Calculated properties

| compound | symmetry | functional | remark | result |
|---|---|---|---|---|
| orthorhombic La2O2Cl5 | Cmmm | GGA-PBEsol | - | volume of the unit cell 870.7 Å³; number of atoms in the cell 18; volume per atom 48.37 Å³ |
| monoclinic SrZnSeO5 | C2/c | HISS | - | volume of the unit cell 384.2 Å³; number of formula units Z 4 |
| rhombohedral CdMn3Te4 | R3m | SevenNet-0 (machine-learned potential) | - | volume of the unit cell (hexagonal axes, 24 atoms) 798.1 Å³ |
| orthorhombic BaAg2SiSe2S2 | Fmm2 | r²SCAN | - | volume of the unit cell (Z = 4) 789.6 Å³ |
| tetragonal W2Ag | I4/mmm | EAM (force field) | doubtful: it relaxed to a cell whose proportions differ from the given one's by over 8% | volume of the unit cell 106.7 Å³; number of atoms in the cell 6 |
| cubic Rb2LuAgCl6 | Fm-3m | CHGNet 0.3.0 (machine-learned potential) | - | volume of the unit cell 1199 Å³; number of formula units Z 4; volume per atom 29.98 Å³ |
| trigonal WSb2F | P3 | r2SCAN+rVV10 | - | volume of the unit cell (Z = 18) 1616 Å³ |
| A15 V3Pd | Pm-3n | DFT-LDA | - | volume of the unit cell 104.4 Å³; number of atoms in the cell 8 |
| trigonal CdHgSeTe | P3m1 | GGA-PBEsol | - | volume of the unit cell 125.8 Å³; number of formula units Z 1 |
| tetragonal CaIrGa6 | P4/mmm | MS-PBEl | - | volume of the unit cell 150.8 Å³; number of atoms in the cell 8 |
| rhombohedral ordered Cd0.75Hg0.25S0.5Se0.5 | R3m | GGA-PBEsol | - | volume of the unit cell (hexagonal axes, 24 atoms) 639.8 Å³ |
| cubic perovskite BaNbO3 | - | r2SCAN+rVV10 | - | volume of the unit cell 68.35 Å³; number of atoms in the cell 5 |
| orthorhombic TlOF (thallium(III) oxide fluoride) | Pnma | r²SCAN | - | volume of the unit cell 161.3 Å³; number of formula units Z 4 |
| tetragonal Na2BaBiH | P4/mmm | r²SCAN | - | volume of the unit cell (Z = 1) 138.7 Å³ |
| monoclinic Be3Bi2P4 | P2 | r2SCAN+rVV10 | - | volume of the unit cell 1467 Å³; number of atoms in the cell 72 |
| CoAuSi2 | Pmn21 | GGA-PBEsol | - | volume of the unit cell 110.5 Å³; number of atoms in the cell 8 |
| monoclinic InSn2Te3 | C2/m | r²SCAN | - | volume of the unit cell (12 atoms) 378.3 Å³; volume per atom 31.52 Å³ |
| Er2Te4SO14 | P-1 | r²SCAN | - | volume of the unit cell (Z = 2) 595.6 Å³ |
| Ba2Pt4InSn | P-3m1 | SevenNet-0 (machine-learned potential) | - | volume of the unit cell 208.1 Å³; number of atoms in the cell 8 |
| orthorhombic MgAg2Au3 | Cmmm | r²SCAN | - | volume of the unit cell (Z = 2) 208.0 Å³; volume per atom 17.33 Å³ |
| orthorhombic Zn2TaN3 | Cmc21 | r²SCAN | - | volume of the unit cell 301.9 Å³; number of atoms in the cell 24 |
| monoclinic MnRuAs4 | P2/m | r²SCAN | - | volume of the unit cell 103.5 Å³; number of formula units Z 1; volume per atom 17.25 Å³ |
| triclinic Zn16RuSi15O48 | P1 | r²SCAN | - | volume of the unit cell 884.0 Å³; number of atoms in the cell 80 |
| cassiterite (tin(IV) oxide) | - | MACE-MPA-0 (machine-learned potential) | - | volume of the unit cell 75.20 Å³; number of atoms in the cell 6; volume per atom 12.53 Å³ |